Crystal & Space group & Method & Remark & Result \\
\hline
NiAg2In6 & P-3m1, trigonal & DFT-PBEsol & - & magnetic moment per formula unit 0.00 μB \\
Zr2Ga3 & Fdd2, orthorhombic & DFT-r2SCAN & - & total magnetic moment per formula unit 0.00 μB \\
Pt2Co3AgAl6 & P-3m1 & SCAN & another spin order may be lower & net moment per formula unit 4.43 μB \\
CsMn2AsS & P4/mmm, tetragonal & r2SCAN+rVV10 & - & total magnetic moment 0.00 μB/formula unit \\
CsAu2Cd2 & I4/mmm, tetragonal & r2SCAN+rVV10 & - & total magnetic moment per formula unit 0.00 μB \\
TiRuO4 & P21/c, monoclinic & DFT-HSE06 & other calculations of this phase find no net moment & magnetic moment per formula unit 2.00 μB \\
MnRhTe & F-43m & r2SCAN+SOC & - & net magnetic moment 4.08 μB per formula unit \\
Fr2MnSe2 & Ibam, orthorhombic & r2SCAN+rVV10 & - & magnetic moment 0.00 μB/formula unit \\
LiBiUS4 & Imma, orthorhombic & r2SCAN+rVV10 & - & net moment per formula unit 0.00 μB \\
TcGa2Sn & P42/mnm & r2SCAN+rVV10 & - & net moment m per formula unit 0.00 μ_B \\
HfMoWO9 & P4mm & DFT-PBEsol & doubtful: two programs disagree under PBEsol; another spin order may be lower & net moment per formula unit 1.86 μB \\
CaZnO2 & Cmc21, orthorhombic & DFT-r2SCAN & - & magnetic moment per formula unit 0.00 μB \\